ThN(111)/LaP(100); r²SCAN+rVV10 with HSE06 band edges (remark: this method failed a lab check: a barrier's change between two metals on one substrate); electron barrier: -0.46 eV; hole barrier: 0.53 eV
Ca1 O4 Sc2 (Cmcm); the RPA on formation and cohesion (on r²SCAN's orbitals); formation energy by the RPA: -3.69 eV per atom; cohesive energy by the RPA: 6.44 eV per atom
Ni2VAl (Fm-3m), (110) surface, ending in Ni2VAl over Ni2VAl; r2SCAN; work function: 4.61 eV
Co1 Ir1 Si1 (P4/nmm); vdW-DF-C09; density of states within about 0.2 eV of the Fermi level: 1.169 states/eV per atom